DFT results

Compound  Space group  System  Theory  Remark  Result
Hf2ZrGa3Al6  Fmmm  +1.6% biaxial strain in the (001) plane, other dimensions held  GGA-PBEsol  -  lowest optical phonon at the zone centre (negative if imaginary) 70.66 cm⁻¹
MoIr5Ga4  P4/mmm  -  r²SCAN  -  absorption of a small sphere in water (400 to 700 nm) 14 μm²/μm³; absorption of a small sphere in water (700 to 1350 nm) 5.0 μm²/μm³
ScMnCu2  P4/mmm  -  MACE-MPA-0 (machine-learned potential)  doubtful: it relaxed to a cell whose proportions differ from the given one's by over 8%  bulk modulus 93 GPa
Li4RhSbO6  C2  -  r²SCAN  -  mean phonon frequency (Li) 321 cm-1; mean phonon frequency (Rh) 261 cm-1; mean phonon frequency (Sb) 237 cm-1; mean phonon frequency (O) 448 cm-1
InHCl  Immm  on the lattice of InHBr  r²SCAN  doubtful: it relaxed to a cell whose proportions differ from the given one's by over 8%  lowest optical phonon at the zone centre (negative if imaginary) -101.8 cm⁻¹; mean electronic relative permittivity 3.160; long-wavelength refractive index (mean over directions) 1.778
Pb5CdSe3Te3  P3m1  -  GGA-PBEsol  -  elastic Debye temperature 174.8 K
AuSbF6  P-1  -  r²SCAN  -  energy above hull 50 meV/atom; cohesive energy 3.37 eV/atom; density 5.48 g/cm³; formation energy with spin-orbit coupling -1.943 eV/atom
CoNiP  P4/nmm  -  LDA  -  lowest optical phonon at the zone centre (negative if imaginary) 117.2 cm⁻¹
CaLaY2Bi4  P2/m  -  r2SCAN+rVV10  -  field gradient Vzz (Ca) -0.08 ×10²¹ V/m²; field gradient's asymmetry (Ca) 0.66; quadrupole coupling size (Ca) 0.081 MHz; highest NQR line (Ca) 0.017 MHz; field gradient Vzz (La) 0.50 ×10²¹ V/m²; field gradient's asymmetry (La) 0.11
R-3c Cr2O3(0001) on P-3m1 BaMg2Sb2(0001)  -  -  r2SCAN+rVV10  -  work of separation 1.68 J/m²; shortest distance across 2.16 Å; interface dipole -0.77 eV
Sr2CmMoO6  P21/c  -  r2SCAN+U  -  formation energy -2.96 eV per atom
C16H16ClNO3S  P21  -  HSE  -  calculated band gap 4.24 eV
Mg3CoNiAl  F-43m  -  r²SCAN  -  density 3.77 g/cm³; energy above competing phases 44 meV/atom; cohesive energy 3.22 eV/atom; states at Fermi level 0.36 per eV per atom
BaGe(AsO4)2  C2/m  -  r²SCAN  -  shear modulus 46.1 GPa; Young's modulus 113 GPa; Poisson ratio 0.23; density 4.82 g/cm³; hydrostatic bulk modulus 59.9 GPa; universal anisotropy index 0.87
ZnGeAsP  I212121  -  r2SCAN+rVV10, without spin-orbit coupling, averaged at 300 K, over all directions  -  mean hole mass 0.36 mₑ
K3Mg2MnF9  P-3m1  -  r2SCAN+U  -  mean electron effective mass 0.54 electron masses
Nd(OH)2F  P21/m  -  r2SCAN+rVV10  -  formation energy -2.65 eV per atom
K2V3Br8  C2/m  -  HSE  -  calculated band gap 4.03 eV
Hf6ZnGa2  P-62m  -  r²SCAN  -  resistivity times mean free path along worst axis 57.5 ×10⁻¹⁶ Ω m²
Co6ZnGa5  Cmmm  -  r²SCAN  -  bulk modulus 165 GPa
LaCo4Sn3Sb9  R3  temperature: 300  r2SCAN+rVV10  -  lattice thermal conductivity along c at 300 K by the Boltzmann equation in r2SCAN 4.13 W/(m K)
Tl2Fe(SeO3)2  C2/m  -  HSE  -  sizes of the largest moments within atomic spheres (Fe) 3.53 μB
tetragonal CdZnTe2(112) [zincblende (110)]/tetragonal cadmium tin arsenide (110) interface, coincidence cell 2  -  -  HSE  not checked against measurements  valence offset (film less substrate) -0.15 eV; conduction offset (film less substrate) 1.19 eV
Sc4In3Ga  P4/mmm  -  r²SCAN  -  unscreened plasma energy of free electrons 3.64 eV; least unscreened plasma energy over polarisations 3.21 eV; lowest plasmon 13.27 eV; sunlight absorbed by an opaque piece 47 %; daylight through a 10 nm film 25 %; width of hyperbolic range 0.00 eV
ZnSc4As4S  R3m  -  PET-OMAD-S (machine-learned potential)  without LO-TO splitting  highest zone-center phonon frequency 367 cm⁻¹
Ag2ZnAuF6  P-1  -  r²SCAN  -  mean electron effective mass 3.50 electron masses
Ga5P3Se3  Pmm2  Se-on-Ga antisite, site 2h at 0.5 0.16 0.5  r2SCAN with HSE06 band edges  further charges may be stable  transition level above valence band (+1/0) 0.13 eV; transition level below conduction band (+1/0) 1.46 eV; transition level above valence band (0/-1) 0.34 eV; transition level below conduction band (0/-1) 1.25 eV; transition level above valence band (-1/-3) 1.54 eV; transition level below conduction band (-1/-3) 0.05 eV
Rb2ZnPdF6  Fm-3m  -  r²SCAN  -  mean electron effective mass 2.60 electron masses
laitakarite (Bi4Se3)  R-3m  -4.5% uniaxial strain along [1-100], other dimensions held  GFN1-xTB (tight binding)  -  lowest optical phonon at the zone centre (negative if imaginary) 29.43 cm⁻¹
TiVAg  I4/mmm  -  r²SCAN  -  states at the Fermi level per eV per atom of its element (Ti 3d) 0.99; states at the Fermi level per eV per atom of its element (V 3d) 0.99; states at the Fermi level per eV per atom of its element (Ag 4d) 0.031
Rb2LuGaBr5Cl  P1  -  r²SCAN  doubtful: the cell is unstable against strain in DFT  bulk modulus 18 GPa
CaIn2O4  Cmcm  N substituting for O (next to 2 Ca and 3 In), 1 in 16  r²SCAN  -  lattice constant a 3.216 Å; lattice constant b 10.65 Å; lattice constant c 10.40 Å; mean distance from the doped site to its 5 nearest neighbours 2.334 Å; change in volume per atom 0.680 %